DFT results

Task: estimate the PET-OMAD-S (machine-learned potential) result for HfNbTi2N4 (space group Cmmm).
Answer: volume of the unit cell (Z = 2) 163.5 Å³